{"formula": "GaF3", "sg": "Cmcm", "case": "interstitial Ag", "xc": "DFT (r2SCAN)", "remark": "may include the filling of a band", "binding energy of an extra silver atom to the host lattice [eV]": -2.53}